LDA predicts that GaBr (gallium monobromide) (space group #63) has a volume of the unit cell (8 atoms) of 222.4 Å³.

SOGGA predicts that Fr3CsBr4Cl4 (space group #38) has a volume of the unit cell (24 atoms) of 981.0 Å³.

EAM (force field) gives Ta6AuPd (space group #200) a volume of the unit cell of 149.2 Å³ and a number of formula units Z of 1.

PBEsol predicts that In2AuSb (space group #38) has a volume of the unit cell (8 atoms) of 205.0 Å³ and a volume per atom of 25.62 Å³.

PBEsol predicts that Na2HgTe (space group #225) has a volume of the unit cell of 423.4 Å³ and a number of formula units Z of 4.

r²SCAN predicts that Pt8ReO4(PO4)(SO4)6 (space group #81) has a volume of the unit cell (48 atoms) of 670.1 Å³ and a volume per atom of 13.96 Å³.

HSE06 gives Na3CrF6 (trisodium hexafluorochromate) (space group #148) a volume of the unit cell (hexagonal axes) of 808.2 Å³ and a number of atoms in the cell of 60.

SCAN+rVV10 predicts that TiNi4Pt (space group #216) has a volume of the unit cell of 279.7 Å³ and a number of atoms in the cell of 24.

r2SCAN+rVV10 predicts that AuGaTe2 (space group #72) has a volume of the unit cell (16 atoms) of 458.2 Å³ and a volume per atom of 28.64 Å³.

r²SCAN gives RbCa2Th2Ti4VO16 (space group #2) a volume of the unit cell (Z = 2) of 664.0 Å³.

PBEsol gives MgLaZn2Ge2 (space group #164) a volume of the unit cell (6 atoms) of 116.1 Å³.

PBEsol gives Nd2O2S (neodymium oxysulphide) (space group #164) a volume of the unit cell of 87.57 Å³ and a number of formula units Z of 1.